Q: What does r2SCAN+U give for triclinic magnesium manganese oxide (Mg₁₁Mn₂O₁₃) in P-1, no. 2?
A: The E_f is -2.87 eV/atom.